formula & space group & functional & remark & result \\
\hline
tetragonal RbVF$_{6}$ & P4$_{2}$/mcm & r²SCAN & - & M$_{tot}$ 0.00 μB per formula unit \\
tetragonal EuGdH$_{4}$ & P4/mmm & r²SCAN & - & total magnetic moment 14.61 μB per formula unit \\
MnPtNi2 & C2/m & PBEsol & another spin order may be lower & net magnetic moment per f.u. 5.08 Bohr magnetons \\
monoclinic Li$_{5}$Sc$_{4}$NbRh$_{4}$CdSn$_{5}$ & Cm & r2SCANh & - & magnetic moment per formula unit 0.00 μB \\
rhombohedral Ba$_{9}$Pd$_{6}$N$_{2}$ & R$\bar{3}$ & r²SCAN & - & magnetic moment per formula unit 0.00 μB \\
tetragonal Rh$_{2}$FeGe & P4/mmm & r²SCAN & - & net moment per formula unit 0.00 μB \\
rhombohedral Ni$_{2}$CrOsO$_{6}$ & R3 & r2SCAN+U & the magnetic order is undecided & net magnetic moment 4.0 μB per formula unit \\
trigonal SrLu$_{2}$H$_{4}$O$_{2}$ & P$\bar{3}$m1 & r²SCAN & - & total spin moment per formula unit 0.00 μB \\
rhombohedral Sc$_{5}$Pt$_{4}$Hg & R$\bar{3}$m & r²SCAN & - & net moment 0.00 μB/formula unit \\
tetragonal CeGeO$_{4}$ & I4$_{1}$/amd & r²SCAN & - & total spin moment per formula unit 0.00 μB \\
tetragonal BaPtF$_{4}$ & I4/mcm & r2SCAN+rVV10 & - & total magnetic moment 0.00 μB/formula unit \\
tetragonal Y$_{5}$Pd$_{2}$Zn & I4/mcm & r²SCAN & - & net moment per formula unit 0.70 μB \\
orthorhombic Mg$_{3}$Rh$_{4}$B$_{2}$ & Cmmm & r²SCAN & - & magnetic moment per formula unit 0.00 μB \\
tetragonal Au$_{8}$Bi & P4/nmm & r²SCAN & - & magnetic moment per formula unit 0.00 μB \\
tetragonal HfVO$_{4}$ & I4$_{1}$md & r2SCAN+U & - & magnetic moment 1.00 μB/formula unit \\
monoclinic TlPb$_{2}$Cl$_{2}$F$_{5}$ & C2/m & r2SCAN+rVV10 & - & total spin moment 0.00 μB per formula unit \\
NaBaTiNbO6 & R3m & HSE06 & - & net moment per formula unit 0.00 μB \\
trigonal Hf$_{3}$Mn$_{8}$Al & P3m1 & r²SCAN & - & total spin moment 0.00 μB per formula unit \\
tetragonal Na$_{5}$Co$_{2}$S$_{4}$Br & I4mm & PBEsol & - & total spin moment 0.00 μB/formula unit \\
Ni4Mn3Cu & Fmm2 & AM05 & another spin order may be lower & total magnetic moment 12.60 μB/formula unit \\
Sr2CaWO6 & P21/c & HSE06 & - & net magnetic moment per f.u. 0.00 Bohr magnetons \\
tetragonal Mn$_{3}$Fe$_{3}$Sn$_{2}$ & P4mm & r²SCAN & another spin order may be lower & net magnetic moment 15.63 μB/formula unit \\
rhombohedral ZnAlAsSe & R3m & r²SCAN & - & total spin moment 0.00 μB per formula unit \\
orthorhombic ScHfTi$_{2}$CoPd$_{11}$ & Amm2 & r²SCAN & the magnetic order is undecided & net magnetic moment 1.4 μB/formula unit \\